Computed values

[DFT-r2SCAN] Pt9Pd4Mg11 [Cmmm]: resistivity times mean free path along worst axis = 26.1 ×10⁻¹⁶ Ω m²
[DFT-r2SCAN] SnZn2BaGe [I4mm]: resistivity times mean free path along worst axis = 49.8 ×10⁻¹⁶ Ω m²
[DFT-r2SCAN] GaPt2Pd8 [C2/m]: resistivity times mean free path along worst axis = 12.0 ×10⁻¹⁶ Ω m²
[r2SCAN+rVV10] Pb2AgCl6 [P42/mnm]: resistivity times mean free path along worst axis = 349 ×10⁻¹⁶ Ω m²
[DFT-r2SCAN] Al4Au3CuBa2 [P-4m2]: resistivity times mean free path along worst axis = 30.3 ×10⁻¹⁶ Ω m²
[DFT-r2SCAN] AuAg2Ca3 [Cmmm]: resistivity times mean free path along worst axis = 10.4 ×10⁻¹⁶ Ω m²
[DFT-r2SCAN] Pt3CoCa2Si4 [P-4m2]: resistivity times mean free path along worst axis = 44.8 ×10⁻¹⁶ Ω m²
[DFT-r2SCAN] Sn2ZnAu6 [Cmmm]: resistivity times mean free path along worst axis = 14.7 ×10⁻¹⁶ Ω m²
[DFT-r2SCAN] Au2Ir2La5 [Cmce]: resistivity times mean free path along worst axis = 29.9 ×10⁻¹⁶ Ω m²
[DFT-r2SCAN] Ga5Rh4Co [P4/mmm]: resistivity times mean free path along worst axis = 29.6 ×10⁻¹⁶ Ω m², spin polarisation of current = 9 %
[DFT-r2SCAN] VFeCoRu [Pmmm]: resistivity times mean free path along worst axis = 15.3 ×10⁻¹⁶ Ω m², spin polarisation of current = 32 %
[r2SCAN+rVV10] CdGeBi2 [I-42d]: resistivity times mean free path along worst axis = 240 ×10⁻¹⁶ Ω m²
[DFT-r2SCAN] Zn5PtIr [P4/mmm]: resistivity times mean free path along worst axis = 15.1 ×10⁻¹⁶ Ω m²
[DFT-r2SCAN] Ga3Cu2Hf2 [C2/m]: resistivity times mean free path along worst axis = 21.0 ×10⁻¹⁶ Ω m²
[DFT-r2SCAN] PtPdTi2 [P4/mmm]: resistivity times mean free path along worst axis = 10.8 ×10⁻¹⁶ Ω m²
[DFT-r2SCAN] Cu2Ti [Cmcm]: resistivity times mean free path along worst axis = 49.1 ×10⁻¹⁶ Ω m²
[DFT-r2SCAN] NiRh9Pt2 [P4/mmm]: resistivity times mean free path along worst axis = 6.76 ×10⁻¹⁶ Ω m², spin polarisation of current = -14 %
[DFT-r2SCAN] In4Mg3Sr2 [Cmce]: resistivity times mean free path along worst axis = 34.7 ×10⁻¹⁶ Ω m²
[r2SCAN+U] Fe2Ca2O7 [Imma]: resistivity times mean free path along worst axis = 95.2 ×10⁻¹⁶ Ω m²
[DFT-r2SCAN] Al3GaCu6 [P21/m]: resistivity times mean free path along worst axis = 12.5 ×10⁻¹⁶ Ω m²
[DFT-r2SCAN] In2Zn2CaBa [P-3m1]: resistivity times mean free path along worst axis = 28.7 ×10⁻¹⁶ Ω m²
[r2SCAN+rVV10] Cr2MnTe6 [C2/m]: resistivity times mean free path along worst axis = 40.5 ×10⁻¹⁶ Ω m², spin polarisation of current = 17 %
[DFT-r2SCAN] ZnRu3Hf4 [Pmmm]: resistivity times mean free path along worst axis = 36.5 ×10⁻¹⁶ Ω m²
[r2SCAN+rVV10] CuBaSb [P-6m2]: resistivity times mean free path along worst axis = 926 ×10⁻¹⁶ Ω m²